| compound | space group | system | method | result |
|---|---|---|---|---|
| SnCaTeO6 | P312, #149 | evaluated at temperature T = 600 K | r2SCAN | median speed of the phonons responsible for heat conduction along the easiest heat-flow direction 2.6 km/s; median phonon lifetime (heat-carrying modes, κ_max direction) 5.6 ps |
| Ni5O8 | C2/m | at 600 K | r2SCAN+U | median speed of heat-carrying phonons along the lowest-κ direction 2.5 km/s; median phonon lifetime (heat-carrying modes, minimum-κ direction) 15 ps |
| MnNaP | P4/nmm, #129 | evaluated at temperature T = 600 K | r2SCAN | median speed of heat-carrying phonons along the lowest-κ direction 1.9 km/s; median phonon lifetime (heat-carrying modes, minimum-κ direction) 6.0 ps |
| La2NTeF | I-4m2 | at 600 K | r2SCAN | median speed of the phonons responsible for heat conduction along the easiest heat-flow direction 1.7 km/s; median phonon lifetime (heat-carrying modes, κ_max direction) 3.0 ps |
| La2Mn2O3Se2 | I4/mmm | at 300 K | r2SCAN | median speed of the phonons responsible for heat conduction along the easiest heat-flow direction 2.2 km/s; median phonon lifetime (heat-carrying modes, κ_max direction) 2.0 ps |
| InCuY2S4 | Cmcm, #63 | evaluated at temperature T = 300 K | r2SCAN | median speed of the phonons responsible for heat conduction along the easiest heat-flow direction 1.3 km/s; median phonon lifetime (heat-carrying modes, κ_max direction) 2.2 ps |
| BaRhP2O8 | C2/m, #12 | evaluated at temperature T = 600 K | r2SCAN | median speed of the phonons responsible for heat conduction along the easiest heat-flow direction 1.9 km/s; median phonon lifetime (heat-carrying modes, κ_max direction) 0.48 ps |
| Nb2CrO6 | C2/c, #15 | evaluated at temperature T = 300 K | r2SCAN+U | median speed of the phonons responsible for heat conduction along the easiest heat-flow direction 2.8 km/s; median phonon lifetime (heat-carrying modes, κ_max direction) 7.0 ps |